Computed values

## Sc₅Si₂Sb₂ (Cmce)
r²SCAN results
bare conduction-electron plasma energy E_p: 1.92 eV
lowest of the three principal unscreened plasma energies: 1.29 eV
ħω of the lowest plasmon: 15.77 eV
opaque-surface solar absorptance α_sol: 53 %
luminous transmittance of a 10 nm thick film: 31 %
width of the photon-energy range with hyperbolic dispersion: 0.00 eV

## ABW-type LiZnPO₄·H₂O, CB electrons
r2SCAN+SOC results
S (600 K, doping 1e+18 cm⁻³): -503 μV/K
S (600 K, doping 1e+19 cm⁻³): -307 μV/K
S (600 K, doping 1e+20 cm⁻³): -131 μV/K

## CaLaAl3O7 (P21), electrons
r2SCAN+SOC results
S (300 K, doping 1e+18 cm⁻³): -414 μV/K
S (300 K, doping 1e+19 cm⁻³): -223 μV/K
S (300 K, doping 1e+20 cm⁻³): -74 μV/K
S (300 K, doping 1e+21 cm⁻³): -2 μV/K

## O₆₆.₆₇Hf₁₆.₆₇Si₁₆.₆₇ glass, As_Si, site-averaged
HSE results
remark: this method missed its lab check; a learned potential made the glass
vertical CTL (0 → +1) vs. VBM: 0.40 eV
vertical (Franck–Condon) 0 → +1 transition level below the CBM: 5.54 eV
vertical CTL (0 → -1) vs. VBM: 4.06 eV
vertical (Franck–Condon) 0 → -1 transition level below the CBM: 1.88 eV
vertical CTL (-1 → 0) vs. VBM: 0.43 eV
vertical (Franck–Condon) -1 → 0 transition level below the CBM: 5.51 eV

## FeCo₅ (P4/mmm), (101) facet, film thickness 14.3 Å
HSE12 results
remark: doubtful: the run may have ended in a false, metastable or unconverged electronic or spin state
vacuum work function: 4.42 eV

## ordered In₀.₈Al₀.₂As₀.₂Sb₀.₈ (R3m)
GGA-PBEsol results
computed E_gap: 0.00 eV

## C14H15IO4S (P-1)
r2SCAN+rVV10 results
EFG tensor eigenvalue V_zz for S: -20.0 ×10²¹ V/m²
asymmetry parameter η of the S EFG tensor: 0.22
absolute value of the nuclear quadrupole coupling constant of sulfur: 33.5 MHz
highest-frequency S NQR line: 16.9 MHz
EFG tensor eigenvalue V_zz for I: 107 ×10²¹ V/m²
asymmetry parameter η of the I EFG tensor: 0.06

## Cs₂Co₂PdSe₄ (Fmmm)
r2SCAN+rVV10 results
average spin moment m_s per Co site including the moments it induces: 1 μB

## NaSH (P2₁/m), CB electrons
HSE06+SOC results
S (600 K, doping 1e+18 cm⁻³): -453 μV/K
S (600 K, doping 1e+19 cm⁻³): -259 μV/K
S (600 K, doping 1e+20 cm⁻³): -99 μV/K

## junction between YGaₓLu₁₋ₓO₃ (x = 0.75) and PbTiO₃, (001) orientation, at the in-plane lattice constant of YGa₀.₇₅Lu₀.₂₅O₃
a dielectric-dependent hybrid+SOC results
remark: this method failed a lab check: barrier for electrons
conduction band offset E_c(PbTiO₃) − E_c(YGa₀.₇₅Lu₀.₂₅O₃): -2.623 eV

## TiBi₄ (P4/mcc)
r2SCAN+rVV10 results
remark: metallic, and in good metals electrons carry most of the heat
Pugh's ductility index (B/G): 1.94
v_l: 2.46 km/s
shear-wave speed c_s: 1.36 km/s
Debye sound velocity v_D: 1.52 km/s
Debye temperature θ_D: 147 K
minimum phonon thermal conductivity: 0.30 W m⁻¹ K⁻¹

## PtAuIn (Pmc21)
r²SCAN results
reflectivity for light of wavelength 450 nm: 38 %
reflectivity for light of wavelength 550 nm: 51 %
reflectivity for light of wavelength 633 nm: 59 %
reflectivity for light of wavelength 650 nm: 61 %

## SrSnTe3 (Pnma)
r2SCAN+rVV10 results
density of states at the Fermi level with spin-orbit coupling: 0.29 per eV per atom

## sulvanite-type Cu₃NbTe₄, I_Te
HSE results
remark: further charges may be stable
(+/0) charge transition level above the VBM: 0.97 eV
(+/0) charge transition level below the CBM: 0.55 eV
(0/-) charge transition level above the VBM: 1.48 eV
(0/-) charge transition level below the CBM: 0.04 eV

## Cs2U3(HPO3)4(PO4)2 (C2/m)
r2SCAN+U results
elastic constant C46: -4.4 GPa

## PbAg₂C₂O₆ (P3̄)
rev-vdW-DF2 results
cell volume per atom: 14.6 Å³ per atom

## La₂PtSi₂ (C2/m)
Eliashberg theory (on r2SCAN's linear response, with PBEsol's spin-orbit correction) results
γ (r2SCAN, with SOC correction if any): 6.33 mJ/(mol K²)
anisotropic Eliashberg Tc with the r2SCAN functional (incl. SOC correction, if any): 0.2 K
electron-phonon interaction constant λ: 0.39
isotropic Eliashberg T_c: 0.2 K
defect-free London length λ_L calculated with r2SCAN, including the spin-orbit correction if any: 141 nm
ξ_clean (r²SCAN, incl. spin-orbit coupling correction, if any): 1301 nm

## K₂GdIrO₆ (Fm3̄m)
r²SCAN results
PDOS(E_F) of gadolinium 5d orbitals per eV per atom of Gd: 0.088
PDOS(E_F) of gadolinium 4f orbitals per eV per atom of Gd: 0.041
PDOS(E_F) of iridium 5d orbitals per eV per atom of Ir: 1.57
PDOS(E_F) of oxygen 2p orbitals per eV per atom of O: 0.45

## murdochite-type Ni₆MnO₈, temperature: 300
r2SCAN+U results
4-phonon to total scattering rate ratio τ_4ph⁻¹/τ_tot⁻¹ for heat-carrying modes (phonon BTE, r2SCAN+U, 300 K): 4.9 %
thermal-conductivity-weighted median phonon mean free path Λ_50 at room temperature (Boltzmann transport, r2SCAN with Hubbard U): 114.0 nm

## Sc6RhAg (I4/mmm)
r²SCAN results
average Bader charge of Rh: -2.44 e
average Bader charge of Ag: -1.78 e

## Pt(100)–single-layer MoS₂ interface
r2SCAN+rVV10 results
energy per unit area to separate the interface into unrelaxed slabs: 1.695 J/m²
vertical separation d_z at the interface: 2.225 Å
work function Φ of the contact: 5.825 eV
vacuum level shift on adding the 2D layer: -0.739 eV

## cubic antiperovskite Sr₃SnO
HSE06+SOC results
undoped Seebeck coefficient at room temperature: -8 μV/K
undoped Seebeck coefficient at 600 K: -4 μV/K
undoped Seebeck coefficient at 900 K: 3 μV/K

## MgAlO(PO₄) (P2₁/c), at T = 600 K
r²SCAN results
a-axis lattice thermal conductivity of a single 100 nm grain: 3.3 W m⁻¹ K⁻¹
intragrain lattice thermal conductivity along b for a grain size of 100 nm: 3.5 W m⁻¹ K⁻¹
lattice thermal conductivity along the c axis within a single 100 nm grain: 3.9 W m⁻¹ K⁻¹

## 1T-ZrTe2 (P-3m1), Ca substituting for Zr, 1 in 9
HSE results
remark: doubtful
density of states N(E) averaged over approximately E_F ± 0.4 eV: 0.212 states/eV per atom